Computed values

Within r2SCAN+rVV10, (NH4)2S5 (P21/c) is found to have an enthalpy of formation of -0.30 eV atom⁻¹. Measurements on (NH4)2S5 (phase not stated) find a formation enthalpy of -69.4 kcal/mol (298 K). Within DFT (r2SCAN), DyRh2B2C (I4/mmm) is found to have a mean Bader effective charge QB of Dy of 1.84 e, a mean Bader effective charge QB of Rh of -0.49 e, a mean Bader effective charge QB of B of 0.78 e and a mean Bader effective charge QB of C of -2.41 e. Electrons as charge carriers in KMnO4 (potassium manganese oxide) (Pnma) was studied in r2SCAN with spin–orbit coupling (remark: The electrons are so heavy that they may hop rather than move in bands, which the calculation assumes), where its S (300 K, doping 1e+18 cm⁻³) equals -778 μV/K, its S (300 K, doping 1e+19 cm⁻³) equals -579 μV/K, its S (300 K, doping 1e+20 cm⁻³) equals -381 μV/K and its S (300 K, doping 1e+21 cm⁻³) equals -186 μV/K. CoAlF5 (cobalt aluminum fluoride) (C2/m) was studied in r2SCAN+U, where its mean Bader basin volume V_Bader of Co equals 9.9 Å³, its mean Bader basin volume V_Bader of Al equals 3.0 Å³ and its mean Bader basin volume V_Bader of F equals 13.7 Å³. Within r2SCAN+rVV10, Cs2MoO2S2 (C2/c) is found to have a B/G of 2.39, a longitudinal sound velocity of 2.74 km s⁻¹, a shear-wave speed cs of 1.42 km s⁻¹, a mean sound velocity vm of 1.59 km s⁻¹, a Debye characteristic temperature of 157 K and an amorphous limit of the lattice thermal conductivity of 0.34 W m-1 K-1. Within DFT (r2SCAN), TiV2 (I4/mmm) is found to have a K0 of 115 GPa. CaMgBiI (calcium magnesium bismuth iodide) (R-3m) was studied in r2SCAN with spin–orbit coupling, where its valence-band spin splitting Δv equals 0.00 meV, its spin-splitting parameter α of the valence band equals 0.00 eV Å, its spin splitting ΔCB equals 0.00 meV and its linear spin-splitting coefficient of the conduction band equals 0.00 eV Å. PmScSiO5 (P21/c) was studied in r2SCAN+rVV10 (remark: 4f moments left out), where its total magnetic moment per atom equals 0.00 μB/atom. Within MGGAC, Ti4Zr2C5 (titanium zirconium carbide) (R-3m) is found to have a density of electronic states g(E) within roughly 0.4 eV on either side of the Fermi level of 0.460 states/eV per atom. intermetallic Mn2Cu4InSn (R-3m) was studied in DFT (r2SCAN), where its volume-normalized absorption cross section of a small nanosphere in water (400–700 nm) equals 17 μm²/μm³ and its volume-normalized absorption cross section of a small nanosphere in water (700–1350 nm) equals 7.6 μm²/μm³. Within HSE06 with spin–orbit coupling, electrons in Be(H2PO2)2 (P41212) is found to have a S (900 K, doping 1e+18 cm⁻³) of -795 μV/K, a S (900 K, doping 1e+19 cm⁻³) of -597 μV/K, a S (900 K, doping 1e+20 cm⁻³) of -399 μV/K and a S (900 K, doping 1e+21 cm⁻³) of -207 μV/K. TlCoUS3 (thallium cobalt uranium sulfide) (Cmcm) was studied in DFT (r2SCAN), where its computed Eg (with SOC) equals 0.00 eV. Within DFT (r2SCAN), ordered Nb3In0.75Ga0.25 (Pmmm) is found to have a Re(ε) at 633 nm of -3.5 and an imaginary dielectric function ε2(633 nm) of 27. Within r2SCAN+rVV10, HfHTeBr (R3m) is found to have a magnitude of the Br quadrupole coupling constant of 41.2 MHz and a highest zero-field quadrupole resonance frequency of the Br nuclei of 20.6 MHz. Within DFT (r2SCAN), intermetallic PdPtSn (P21/m) is found to have an elastic modulus c11 of 202 GPa, an elastic modulus c12 of 141 GPa, an elastic modulus c13 of 112 GPa, an elastic modulus c22 of 184 GPa, an elastic modulus c23 of 117 GPa and an elastic modulus c33 of 202 GPa. Mobile holes (h⁺) in LiScO2 (lithium scandium oxide) (I41/amd) was studied in r2SCAN with spin–orbit coupling, where its S (300 K, doping 1e+18 cm⁻³) equals 728 μV/K, its S (300 K, doping 1e+19 cm⁻³) equals 530 μV/K, its S (300 K, doping 1e+20 cm⁻³) equals 334 μV/K and its S (300 K, doping 1e+21 cm⁻³) equals 158 μV/K. Mg3Si5As6 (R3) was studied in r2SCANh, where its enthalpy of formation equals -0.34 eV atom⁻¹. The (011) face of CuAsTe (Pnma) was studied in DFT (r2SCAN), where its E_surf equals 0.35 J/m². Within r2SCAN+rVV10, C11H14BrNO3 (P21) is found to have a hole effective mass at 12 degrees from the direction perpendicular to the ab plane of 13 m0, a mh* (12° from a) of 24 m0 and a hole mass along the b-axis of 27 m0. TmH3 (thulium hydride) (P-3c1) was studied in DFT (r2SCAN), where its Tm 5d projected DOS at the Fermi level (states/eV per Tm atom) equals 0.016 and its H 1s projected DOS at the Fermi level (states/eV per H atom) equals 0.004. The (010) face of intermetallic TmCd3 (Cmcm) (top layer Cd, then Tm) was studied in DFT (r2SCAN), where its E_surf equals 0.94 J/m². Within DFT (r2SCAN), Ni3PtGe4 (nickel platinum germanide) (Pm) is found to have a N(EF) of 0.32 per eV per atom. Within DFT (r2SCAN), ScRhF6 (scandium rhodium fluoride) (R-3) is found to have a largest ωLO among the polar modes of 669 cm-1. Within r2SCAN+rVV10, (NH4)2CdNi(SCN)6 (P21/c) is found to have a total magnetic moment per atom of 0.07 μB/atom. Au2SbS2 (C2/m) was studied in r2SCAN and r2SCAN+rVV10, where its electronic part of the relative permittivity (εel) equals 9.61, its ε_ion equals 2.14, its refractive index equals 3.10, its Δn equals 0.204, its sub-gap reflectivity R equals 0.262 and its electronic contribution to the polarizability equals 21.4 Å³ per formula unit. Within hybrid DFT (HSE06), an oxygen vacancy defect in SrCa2O3 (strontium calcium oxide) (P-3m1) (Wyckoff site 1b, x = 0, y = 0, z = 0.5) (remark: further charges may be stable) is found to have an E(1+/2+) - E_VBM of 2.28 eV, an E_CBM - E(1+/2+) of 2.72 eV, an E(0/1+) - E_VBM of 3.85 eV and an E_CBM - E(0/1+) of 1.15 eV. Sc6Ru5Al7 (P63/mcm) was studied in DFT (r2SCAN), where its enthalpy of formation equals -0.71 eV atom⁻¹. intermetallic Ca3In4Al2 (C2/m) was studied in DFT (r2SCAN), where its elastic modulus c11 equals 85.4 GPa, its elastic modulus c12 equals 28.8 GPa, its elastic modulus c13 equals 17.4 GPa, its elastic modulus c22 equals 105 GPa, its elastic modulus c23 equals 29.3 GPa and its elastic modulus c33 equals 80.4 GPa. Y6C2S (C2/m) was studied in DFT (r2SCAN), where its ρ × λ (worst axis) equals 126 ×10⁻¹⁶ Ω m². the Si/a-B0.9P0.1O1.6 interface was studied in r2SCAN with hybrid band edges (remark: a learned potential made the glass; this method failed its lab check), where its conduction band offset (CBO, B0.9P0.1O1.6 relative to Si) equals 4.052 eV and its valence band offset (VBO, barrier for holes) equals 5.343 eV. Within hybrid DFT (HSE06), NbSiO4 (I41/amd) is found to have a computed direct gap Eg^dir of 2.58 eV. Y4Ti4Ga3Ge (yttrium titanium gallium germanide) (I4mm) was studied in DFT (r2SCAN) (remark: doubtful), where its K0 equals 79 GPa.